| Compound | Space group | Case | Functional | Result |
|---|---|---|---|---|
| 1T-titanium(IV) selenide | - | Ca substitutional on Ti, 1 out of 9 | optB88-vdW | density of states within about 0.4 eV of the Fermi energy 0.300 states/eV per atom |
| Cs3MnF7(110) surface | P4/mbm, tetragonal | a half layer of Cs2F2 termination above Cs, from the bulk band edges | HSE06 | surface ionisation energy 7.0 eV |